{"formula": "triclinic C14H14CdN2O5", "sg": "P-1", "xc": "r2SCAN+rVV10 shifted to the HSE06 gap", "direct-transition absorption onset at α = 1 × 10⁴ cm⁻¹ [eV]": 4.68, "theoretical absorption onset energy minus bandgap [eV]": 0.19, "direct-transition absorption onset at α = 10 × 10⁴ cm⁻¹ [eV]": 4.89, "direct absorption coefficient at 589 nm [per μm]": 0.00, "photovoltaic efficiency limit of a 0.5 μm film from direct optical transitions [%]": 0.0}
{"formula": "triclinic AlF6Pd", "sg": "P-1", "xc": "r2SCAN shifted to the HSE06 gap", "direct-transition absorption onset at α = 1 × 10⁴ cm⁻¹ [eV]": 2.95, "theoretical absorption onset energy minus bandgap [eV]": 0.03, "direct-transition absorption onset at α = 10 × 10⁴ cm⁻¹ [eV]": 4.01, "direct absorption coefficient at 589 nm [per μm]": 0.00, "photovoltaic efficiency limit of a 0.5 μm film from direct optical transitions [%]": 2.4}
{"formula": "tetragonal AlMoO9P2", "sg": "P4/ncc", "xc": "r2SCAN+U shifted to the HSE06 gap", "direct-transition absorption onset at α = 1 × 10⁴ cm⁻¹ [eV]": 3.99, "theoretical absorption onset energy minus bandgap [eV]": 0.52, "direct-transition absorption onset at α = 10 × 10⁴ cm⁻¹ [eV]": 4.99, "direct absorption coefficient at 589 nm [per μm]": 0.00, "photovoltaic efficiency limit of a 0.5 μm film from direct optical transitions [%]": 0.5}
{"formula": "orthorhombic KNiPO4·H2O", "sg": "Pmn2_1", "xc": "r2SCAN+U shifted to the HSE06 gap", "direct-transition absorption onset at α = 1 × 10⁴ cm⁻¹ [eV]": 5.56, "theoretical absorption onset energy minus bandgap [eV]": 0.03, "direct-transition absorption onset at α = 10 × 10⁴ cm⁻¹ [eV]": 5.92, "direct absorption coefficient at 589 nm [per μm]": 0.00, "photovoltaic efficiency limit of a 0.5 μm film from direct optical transitions [%]": 0.0}
{"formula": "orthorhombic antimony phosphate (SbPO4)", "sg": "Pnma", "xc": "r2SCAN+rVV10 shifted to the HSE06 gap", "direct-transition absorption onset at α = 1 × 10⁴ cm⁻¹ [eV]": 5.47, "theoretical absorption onset energy minus bandgap [eV]": 0.36, "direct-transition absorption onset at α = 10 × 10⁴ cm⁻¹ [eV]": 5.56, "direct absorption coefficient at 589 nm [per μm]": 0.00, "photovoltaic efficiency limit of a 0.5 μm film from direct optical transitions [%]": 0.0}
{"formula": "MnN2Br2", "sg": "C2/m", "xc": "r2SCAN+rVV10 shifted to the HSE06 gap", "direct-transition absorption onset at α = 1 × 10⁴ cm⁻¹ [eV]": 4.72, "theoretical absorption onset energy minus bandgap [eV]": 0.05, "direct-transition absorption onset at α = 10 × 10⁴ cm⁻¹ [eV]": 5.15, "direct absorption coefficient at 589 nm [per μm]": 0.00, "photovoltaic efficiency limit of a 0.5 μm film from direct optical transitions [%]": 0.0}
{"formula": "monoclinic K3PmSe6Sm2", "sg": "C2/m", "xc": "r2SCAN+rVV10 shifted to the HSE06 gap", "remark": "4f levels left out", "direct-transition absorption onset at α = 1 × 10⁴ cm⁻¹ [eV]": 3.30, "theoretical absorption onset energy minus bandgap [eV]": 0.66, "direct-transition absorption onset at α = 10 × 10⁴ cm⁻¹ [eV]": 3.42, "direct absorption coefficient at 589 nm [per μm]": 0.00, "photovoltaic efficiency limit of a 0.5 μm film from direct optical transitions [%]": 1.8}
{"formula": "orthorhombic Cd2F5Tl", "sg": "Cmcm", "xc": "r2SCAN shifted to the HSE06 gap", "direct-transition absorption onset at α = 1 × 10⁴ cm⁻¹ [eV]": 5.06, "theoretical absorption onset energy minus bandgap [eV]": 0.74, "direct-transition absorption onset at α = 10 × 10⁴ cm⁻¹ [eV]": 5.22, "direct absorption coefficient at 589 nm [per μm]": 0.00, "photovoltaic efficiency limit of a 0.5 μm film from direct optical transitions [%]": 0.0}
{"formula": "triclinic C10H16Cu3N10Zn", "sg": "P-1", "xc": "r2SCAN+rVV10 shifted to the HSE06 gap", "direct-transition absorption onset at α = 1 × 10⁴ cm⁻¹ [eV]": 5.19, "theoretical absorption onset energy minus bandgap [eV]": 1.60, "direct-transition absorption onset at α = 10 × 10⁴ cm⁻¹ [eV]": 5.37, "direct absorption coefficient at 589 nm [per μm]": 0.00, "photovoltaic efficiency limit of a 0.5 μm film from direct optical transitions [%]": 0.0}
{"formula": "hexagonal Br4ErGdH2", "sg": "P-6m2", "xc": "r2SCAN+rVV10 shifted to the HSE06 gap", "remark": "4f levels left out", "direct-transition absorption onset at α = 1 × 10⁴ cm⁻¹ [eV]": 4.98, "theoretical absorption onset energy minus bandgap [eV]": 0.40, "direct-transition absorption onset at α = 10 × 10⁴ cm⁻¹ [eV]": 5.52, "direct absorption coefficient at 589 nm [per μm]": 0.00, "photovoltaic efficiency limit of a 0.5 μm film from direct optical transitions [%]": 0.0}
{"formula": "monoclinic Al3CaLuO7", "sg": "P2_1", "xc": "r2SCAN shifted to the HSE06 gap", "direct-transition absorption onset at α = 1 × 10⁴ cm⁻¹ [eV]": 6.05, "theoretical absorption onset energy minus bandgap [eV]": 0.25, "direct-transition absorption onset at α = 10 × 10⁴ cm⁻¹ [eV]": 6.98, "direct absorption coefficient at 589 nm [per μm]": 0.00, "photovoltaic efficiency limit of a 0.5 μm film from direct optical transitions [%]": 0.0}
{"formula": "monoclinic As4Mg3Mn3O16", "sg": "P2_1/c", "xc": "r2SCAN+U shifted to the HSE06 gap", "direct-transition absorption onset at α = 1 × 10⁴ cm⁻¹ [eV]": 4.62, "theoretical absorption onset energy minus bandgap [eV]": 0.97, "direct-transition absorption onset at α = 10 × 10⁴ cm⁻¹ [eV]": 5.75, "direct absorption coefficient at 589 nm [per μm]": 0.00, "photovoltaic efficiency limit of a 0.5 μm film from direct optical transitions [%]": 0.0}
{"formula": "triclinic C7H9Cl4Hg2NO", "sg": "P-1", "xc": "r2SCAN+rVV10 shifted to the HSE06 gap", "direct-transition absorption onset at α = 1 × 10⁴ cm⁻¹ [eV]": 4.26, "theoretical absorption onset energy minus bandgap [eV]": 0.13, "direct-transition absorption onset at α = 10 × 10⁴ cm⁻¹ [eV]": 4.84, "direct absorption coefficient at 589 nm [per μm]": 0.00, "photovoltaic efficiency limit of a 0.5 μm film from direct optical transitions [%]": 0.0}
{"formula": "orthorhombic C2H6KN4O4P", "sg": "Fdd2", "xc": "r2SCAN+rVV10 shifted to the HSE06 gap", "direct-transition absorption onset at α = 1 × 10⁴ cm⁻¹ [eV]": 7.01, "theoretical absorption onset energy minus bandgap [eV]": 0.04, "direct-transition absorption onset at α = 10 × 10⁴ cm⁻¹ [eV]": 7.01, "direct absorption coefficient at 589 nm [per μm]": 0.00, "photovoltaic efficiency limit of a 0.5 μm film from direct optical transitions [%]": 0.0}
{"formula": "tetragonal Ag2BaSe2", "sg": "I4_1/amd", "xc": "r2SCAN+rVV10 shifted to the HSE06 gap", "direct-transition absorption onset at α = 1 × 10⁴ cm⁻¹ [eV]": 2.91, "theoretical absorption onset energy minus bandgap [eV]": 0.11, "direct-transition absorption onset at α = 10 × 10⁴ cm⁻¹ [eV]": 3.38, "direct absorption coefficient at 589 nm [per μm]": 0.00, "photovoltaic efficiency limit of a 0.5 μm film from direct optical transitions [%]": 5.3}
{"formula": "monoclinic C16H14", "sg": "C2/c", "xc": "r2SCAN+rVV10 shifted to the HSE06 gap", "direct-transition absorption onset at α = 1 × 10⁴ cm⁻¹ [eV]": 6.45, "theoretical absorption onset energy minus bandgap [eV]": 0.28, "direct-transition absorption onset at α = 10 × 10⁴ cm⁻¹ [eV]": 6.90, "direct absorption coefficient at 589 nm [per μm]": 0.00, "photovoltaic efficiency limit of a 0.5 μm film from direct optical transitions [%]": 0.0}
{"formula": "AlRhF6", "sg": "R-3", "xc": "r2SCAN shifted to the HSE06 gap", "direct-transition absorption onset at α = 1 × 10⁴ cm⁻¹ [eV]": 4.48, "theoretical absorption onset energy minus bandgap [eV]": 0.10, "direct-transition absorption onset at α = 10 × 10⁴ cm⁻¹ [eV]": 4.63, "direct absorption coefficient at 589 nm [per μm]": 0.00, "photovoltaic efficiency limit of a 0.5 μm film from direct optical transitions [%]": 0.0}
{"formula": "BaCaIn2Cl6", "sg": "R3", "xc": "r2SCAN+rVV10 shifted to the HSE06 gap", "direct-transition absorption onset at α = 1 × 10⁴ cm⁻¹ [eV]": 4.18, "theoretical absorption onset energy minus bandgap [eV]": 0.16, "direct-transition absorption onset at α = 10 × 10⁴ cm⁻¹ [eV]": 4.27, "direct absorption coefficient at 589 nm [per μm]": 0.00, "photovoltaic efficiency limit of a 0.5 μm film from direct optical transitions [%]": 0.0}
{"formula": "monoclinic F8Sr2Zr", "sg": "C2/m", "xc": "r2SCAN shifted to the HSE06 gap", "direct-transition absorption onset at α = 1 × 10⁴ cm⁻¹ [eV]": 7.80, "theoretical absorption onset energy minus bandgap [eV]": 0.07, "direct-transition absorption onset at α = 10 × 10⁴ cm⁻¹ [eV]": 8.11, "direct absorption coefficient at 589 nm [per μm]": 0.00, "photovoltaic efficiency limit of a 0.5 μm film from direct optical transitions [%]": 0.0}
{"formula": "ernstburkeite (C2H30MgO18S2)", "xc": "r2SCAN+rVV10 shifted to the HSE06 gap", "direct-transition absorption onset at α = 1 × 10⁴ cm⁻¹ [eV]": 7.87, "theoretical absorption onset energy minus bandgap [eV]": 0.62, "direct-transition absorption onset at α = 10 × 10⁴ cm⁻¹ [eV]": 8.82, "direct absorption coefficient at 589 nm [per μm]": 0.00, "photovoltaic efficiency limit of a 0.5 μm film from direct optical transitions [%]": 0.0}
{"formula": "monoclinic barium molybdate (BaMoO4)", "sg": "C2/m", "xc": "r2SCAN shifted to the HSE06 gap", "direct-transition absorption onset at α = 1 × 10⁴ cm⁻¹ [eV]": 5.55, "theoretical absorption onset energy minus bandgap [eV]": 0.16, "direct-transition absorption onset at α = 10 × 10⁴ cm⁻¹ [eV]": 5.99, "direct absorption coefficient at 589 nm [per μm]": 0.00, "photovoltaic efficiency limit of a 0.5 μm film from direct optical transitions [%]": 0.0}
{"formula": "monoclinic AcK3Pr2Se6", "sg": "C2/m", "xc": "r2SCAN+rVV10 shifted to the HSE06 gap", "remark": "4f levels left out", "direct-transition absorption onset at α = 1 × 10⁴ cm⁻¹ [eV]": 3.27, "theoretical absorption onset energy minus bandgap [eV]": 0.42, "direct-transition absorption onset at α = 10 × 10⁴ cm⁻¹ [eV]": 3.42, "direct absorption coefficient at 589 nm [per μm]": 0.00, "photovoltaic efficiency limit of a 0.5 μm film from direct optical transitions [%]": 2.1}
{"formula": "monoclinic rubidium orthosilicate (Rb4SiO4)", "sg": "C2/c", "xc": "r2SCAN shifted to the HSE06 gap", "direct-transition absorption onset at α = 1 × 10⁴ cm⁻¹ [eV]": 5.19, "theoretical absorption onset energy minus bandgap [eV]": 1.05, "direct-transition absorption onset at α = 10 × 10⁴ cm⁻¹ [eV]": 5.63, "direct absorption coefficient at 589 nm [per μm]": 0.00, "photovoltaic efficiency limit of a 0.5 μm film from direct optical transitions [%]": 0.0}
{"formula": "C17H17NO3", "sg": "P21/m", "xc": "r2SCAN+rVV10 shifted to the HSE06 gap", "direct-transition absorption onset at α = 1 × 10⁴ cm⁻¹ [eV]": 3.01, "theoretical absorption onset energy minus bandgap [eV]": 0.11, "direct-transition absorption onset at α = 10 × 10⁴ cm⁻¹ [eV]": 3.18, "direct absorption coefficient at 589 nm [per μm]": 0.00, "photovoltaic efficiency limit of a 0.5 μm film from direct optical transitions [%]": 4.0}